Calculated properties

Ru3Zr on top of ZrO2 was studied in DFT-r2SCAN (remark: a learned potential made the glass; this method failed a lab check: effective work function on HfO₂), where its effective gate work function φ_m,eff equals 4.18 eV. monoclinic FrVS2 in No. 15 was studied in DFT-HSE06, where its theoretical energy band gap equals 1.60 eV. Within DFT-r2SCAN, the (110) surface of TmPd2Sn in Fm-3m is found to have an electron work function of 3.70 eV. Within r2SCAN+U, trigonal Ba2Ti2F11 in No. 154 is found to have an energy above the convex hull of 61 meV/atom and a crystal density of 4.36 g/cm³. Ca5In3 in P-62m was studied in DFT-r2SCAN, where its first-neighbor distance r(Ca–In) equals 3.33 angstrom. tetragonal SrRhCuGe2 in No. 119 was studied in DFT-r2SCAN, where its perceptual lightness L* equals 64, its a* value equals 10, its CIE 1976 b* coordinate equals -12 and its chroma in the CIE L*a*b* colour space equals 16. α-quartz SiO2 was studied in DFT-r2SCAN (remark: doubtful: it includes the strain energy of another functional's geometry), where its enthalpy of formation equals -2.94 eV atom⁻¹. Experimentally, it has a formation enthalpy of -911 kJ/mol (α-quartz, 298 K). CsLiPbS2 in C2/m was studied in r2SCAN+rVV10 shifted to the HSE06 gap, where its theoretical energy difference ΔE (absorption onset minus band gap) equals 0.08 eV, its E_onset (direct absorption, α = 10/μm) equals 3.46 eV, its α_dir(589 nm) equals 0.00 per μm and its ideal solar conversion efficiency of a 0.5 micron thick PV cell without phonon-assisted absorption equals 8.3 %. Within r2SCAN+rVV10 with HSE06 band edges, tetragonal TiAl(110)/trigonal Te(10-10) (remark: this method failed a lab check: a barrier's change between two metals on one substrate) is found to have an E_c − E_F at the interface of 0.27 eV and an E_F − E_v at the interface of 0.14 eV. CuZn2AlSe4 in I-42m was studied in DFT-r2SCAN, where its Kurtz–Perry effective second-harmonic generation coefficient d_KP equals 11.4 pm/V, its largest nonlinear optical coefficient d with fundamental and second harmonic polarised in the same direction equals 15.5 pm/V and its Miller's ratio equals 0.061 pm/V. Within DFT-r2SCAN, tetragonal TiGaAl2 in No. 139 is found to have an intraband plasma frequency of 4.62 eV, a √⟨v_F²⟩ of 5.96 ×10⁵ m/s, a product of resistivity and mean free path of 14.1 ×10⁻¹⁶ Ω m², a lowest Drude plasma frequency of 4.20 eV, a largest principal plasma frequency of 4.82 eV and a ρλ along the most favorable axis of 13.5 ×10⁻¹⁶ Ω m². Within DD-r2SCANH+SOC, a neutral S self-interstitial (S_i) in monoclinic HfSnS4 in No. 12 (36-atom supercell) is found to have a theoretical maximum bandgap in the neighbourhood of the Fermi energy of 1.651 eV and a theoretical highest occupied to lowest unoccupied eigenvalue gap of 1.651 eV. LiBe2BO4 in I-42m (temperature: 300) was studied in DFT-HSE06, where its lattice thermal conductivity (LTC) along the highest-LTC direction, HSE06-BTE, 300 K equals 92.08 W/m-K, its isotopically pure mean κ_L at room temperature (HSE06, BTE) equals 93.17 W/m-K, its Γ_4ph/Γ_total of heat-carrying modes (300 K, BTE, HSE06) equals 2.6 %, its HSE06 BTE mean free path Λ_50 at 50% thermal conductivity accumulation at room temperature equals 86.8 nm, its a-axis lattice thermal conductivity at room temperature (BTE, HSE06) equals 87.00 W/m-K and its b-axis lattice thermal conductivity at room temperature (HSE06, phonon BTE) equals 87.00 W/m-K. Within DFT-r2SCAN, Na4ZrMo4O16 in I41/a is found to have a zz component of the Na electric-field-gradient tensor in its principal axis system of 1.25 ×10²¹ V/m², a η_Q(Na) of 0.48, an absolute value of eQV_zz/h at the sodium nucleus of 3.13 MHz, a highest zero-field quadrupole resonance frequency of the Na nuclei of 1.63 MHz, a zz component of the Zr electric-field-gradient tensor in its principal axis system of -4.08 ×10²¹ V/m² and a η_Q(Zr) of 0.00. Within r2SCAN+rVV10, Pnma P2O5(100) on P3221 SiO2(01-11) is found to have a work of separation of 0.55 J/m^2, a shortest interatomic distance across the interface of 1.57 angstrom and an interface dipole of 0.69 eV. Within LDA (VWN), tetragonal Fe6GaIn in No. 123 is found to have a DOS within ~0.2 eV of E_F of 0.499 states/eV per atom, an electron spin polarization in an energy window around E_F of -45.22 % and a max. atomic spin moment m_s of 2.402 μB.